{"formula": "AlB3N4", "sg": "No. 6", "xc": "PBEsol", "unit cell volume (8 atoms) [Å³]": 60.16}
{"formula": "barium rhodium antimonide (BaRh2Sb)", "sg": "No. 166", "xc": "r2SCAN+rVV10+SOC", "unit cell volume (hexagonal axes, Z = 3) [Å³]": 291.5}
{"formula": "YHSe2", "sg": "No. 11", "xc": "HSE06+D3", "unit cell volume [Å³]": 198.0, "number of atoms in the cell": 8}
{"formula": "niobium vanadium zinc nitride (Nb2V4Zn3N3)", "sg": "No. 15", "xc": "r2SCAN", "unit cell volume [Å³]": 570.2, "number of atoms in the cell": 48, "volume per atom [Å³]": 11.88}
{"formula": "W-Nb-Fe compound WNbFe", "sg": "No. 74", "xc": "HISS", "unit cell volume (Z = 4) [Å³]": 186.0, "volume per atom [Å³]": 15.50}
{"formula": "Ba2CuScO4", "sg": "P4/mmm", "xc": "r2SCAN", "unit cell volume [Å³]": 135.8, "number of atoms in the cell": 8}
{"formula": "scandium silver copper silicide (ScAgCuSi)", "sg": "No. 216", "xc": "HSE06", "unit cell volume (Z = 4) [Å³]": 252.0, "volume per atom [Å³]": 15.75}
{"formula": "Ca5MgS6", "sg": "C2/m", "xc": "r2SCAN", "unit cell volume [Å³]": 532.8, "number of formula units Z": 2, "volume per atom [Å³]": 22.20}
{"formula": "sodium silver oxide (NaAg3O4)", "sg": "No. 12", "xc": "r2SCAN", "unit cell volume (Z = 2) [Å³]": 216.3}
{"formula": "CaSiO3", "sg": "No. 19", "xc": "PBEsol", "unit cell volume [Å³]": 267.7, "number of atoms in the cell": 20}
{"formula": "manganese chromium vanadium sulfide (MnCr4VS8)", "sg": "No. 10", "xc": "HSE06", "unit cell volume (14 atoms) [Å³]": 244.6, "volume per atom [Å³]": 17.47}
{"formula": "Hg2Zn3SeS3Te", "sg": "Pm", "xc": "PET-OMAD-S (machine-learned potential)", "unit cell volume (20 atoms) [Å³]": 478.5}